PET-MAD-S 1.6 (machine-learned potential) run on C2SiZr (#186) finished: cell volume = 107.6 Å³, number of atoms in the cell = 8, volume per atom = 13.45 Å³
PET-MAD-S 1.6 (machine-learned potential) run on AuCuInPd (#22) finished: cell volume = 256.2 Å³, number of atoms in the cell = 16
SevenNet-0 (machine-learned potential) run on AlGeInO6Sn (#146) finished: cell volume (hexagonal axes) = 359.3 Å³, number of formula units Z = 3
GGA-PBEsol run on KLaS4Si (#11) finished: cell volume (Z = 2) = 351.1 Å³
r²SCAN+rVV10 run on Ag2HfSe4Tl2 (#134) finished: cell volume = 500.8 Å³, number of formula units Z = 2
r²SCAN+U run on FeO5Sr4 (#47) finished: cell volume (20 atoms) = 319.6 Å³
r²SCAN run on LiNaTe (#131) finished: cell volume = 167.8 Å³, number of formula units Z = 2
DFT-LDA run on Hf3Al2B4 (R32) finished: cell volume (hexagonal axes, 27 atoms) = 323.0 Å³, volume per atom = 11.96 Å³
GGA-PBEsol run on Y2InCu3O6 (C2/m) finished: cell volume = 351.4 Å³, number of atoms in the cell = 24
GFN1-xTB (tight binding) run on WMoSe2S2 (P1) (remark: doubtful: it relaxed to a cell whose proportions differ from the given one's by over 8%) finished: cell volume (12 atoms) = 216.9 Å³
r²SCAN+U+rVV10 run on BiBr6Cu2 (#2) finished: cell volume (Z = 1) = 262.6 Å³
r²SCAN run on AgS2Tm (#109) finished: cell volume = 340.2 Å³, number of formula units Z = 4